Computed values

Formula, Space group, Case, Functional, Result
K3NbS4, Pnma, -, r2SCAN+rVV10, vib. entropy (50 K) 44.0 J/(mol K); vib. entropy (100 K) 116.8 J/(mol K); vib. entropy (200 K) 222.4 J/(mol K); vib. entropy (298 K) 293.6 J/(mol K); vib. entropy (600 K) 427.2 J/(mol K); vib. entropy (1000 K) 528.0 J/(mol K)
Sb4Se3, R-3m, -, r2SCAN+rVV10, isochoric heat capacity C_V at T = 50 K 91.7 J/(mol K); isochoric heat capacity C_V at T = 100 K 142.8 J/(mol K); isochoric heat capacity C_V at T = 200 K 165.2 J/(mol K); isochoric heat capacity C_V at T = 298 K 170.1 J/(mol K); isochoric heat capacity C_V at T = 600 K 173.6 J/(mol K); isochoric heat capacity C_V at T = 1000 K 174.3 J/(mol K)
Ruddlesden–Popper Sr3Ti2O7, I4/mmm, -, PBEsol, S at 298.15 K 283.3 J/(mol K)
ScAg2Sn, P4/mmm, -, r²SCAN, energy above the convex hull 98 meV/atom; cohesive energy E_c 3.53 eV/atom; total DOS at the Fermi energy 0.49 per eV per atom; bare Sommerfeld coefficient 4.60 mJ/(mol K²); density 7.92 g/cm³; formation energy E_f calculated with spin–orbit coupling (SOC) -0.277 eV/atom
Mn2CoAl2B2, Cmmm, -, "PBEsol, harmonic, at constant volume", harmonic C_v(298 K) from PBEsol 130.2 J/(mol K)
Zr2VPd, P4/mmm, -, r²SCAN, energy above the convex hull 17 meV/atom; cohesive energy E_c 5.39 eV/atom; total DOS at the Fermi energy 0.79 per eV per atom; bare Sommerfeld coefficient 7.44 mJ/(mol K²); density 7.60 g/cm³
Mg2B25, P-4n2, -, r²SCAN, isochoric heat capacity C_V at T = 50 K 8 J/(mol K); isochoric heat capacity C_V at T = 100 K 40 J/(mol K); isochoric heat capacity C_V at T = 200 K 176 J/(mol K); isochoric heat capacity C_V at T = 298 K 316 J/(mol K); isochoric heat capacity C_V at T = 600 K 540 J/(mol K); isochoric heat capacity C_V at T = 1000 K 618 J/(mol K)
CaRh3B2, P6/mmm, -, r²SCAN, energy above the convex hull 0.0 meV/atom; cohesive energy E_c 5.82 eV/atom; total DOS at the Fermi energy 0.18 per eV per atom; bare Sommerfeld coefficient 2.52 mJ/(mol K²); density 7.89 g/cm³
Hf2TiSnTe6S2, P2/m, -, PBEsol+DMFT, Sommerfeld constant 8.11 mJ/(mol K²)
PtCo8, I4/mmm, -, PBEsol+DMFT, Sommerfeld constant 143.01 mJ/(mol K²)
(10-10) CoNiAs surface, P-62m, film thickness 5.2 Å, PBEsol+DMFT, Sommerfeld constant 14.442 mJ/(mol K²)
CuTiP2, P4/nmm, -, PBEsol+DMFT, Sommerfeld constant 4.004 mJ/(mol K²)